First-principles data

Crystal	Symmetry	Method	Elastic stiffness C11 [GPa]	Elastic stiffness C12 [GPa]	Elastic stiffness C13 [GPa]	Elastic stiffness C22 [GPa]	Elastic stiffness C23 [GPa]	Elastic stiffness C33 [GPa]
copper selenate	#2	r²SCAN	80.8	20.1	18.9	102	41.7	32.1